DFT results

With r2SCAN meta-GGA, we obtain for Pd8AsS2 (C2/m) a CIELAB lightness L* of 75, an a* (CIELAB colour) of 0.00, a b* coordinate in CIELAB colour space of 3 and a chroma (C*ab) of 3.